Calculated properties

Compound; Symmetry; System; observed; Method; Result
B3 BeSe; -; -; -; PET-OMAD-S (machine-learned potential); "mean linear thermal expansion coefficient at 300 K 7.150 10⁻⁶/K; mean Grüneisen parameter at 300 K 0.839; heat capacity at constant pressure at 300 K 39.68 J/(mol K); entropy at 298.15 K 43.68 J/(mol K)"
rock-salt RbBr; -; under an applied pressure of 3 GPa; RbBr (Fm-3m) at ambient pressure: heat capacity 53 J/(mol K) (298 K), standard entropy 25.88 cal/(mol K) (298 K); GGA-PBEsol; "heat capacity at constant pressure at 300 K 50.04 J/(mol K); entropy at 298.15 K 97.76 J/(mol K)"
CsRbF2; Fd-3m; -; -; PET-OMAD, quasi-harmonic to first order, at constant pressure (on a structure that the potential relaxed and DFT didn't); heat capacity at constant pressure at 300 K by a learned potential 104.0 J/(mol K)
Nb2WGe2; P4/mbm, no. 127; element: Ge; -; a learned potential, harmonic, on a structure that the potential relaxed and DFT didn't; "ratio of the lowest phonon gap's upper edge to its lower (1 if there is no gap) by a learned potential 1.08; zero-point energy by a learned potential 33.2 meV per atom; vibrational entropy at 298 K by a learned potential 162.5 J/(mol K); mean frequency of Ge's vibrations by a learned potential 223 cm⁻¹; root-mean-square displacement of Ge along one axis at 298 K by a learned potential 0.063 Å"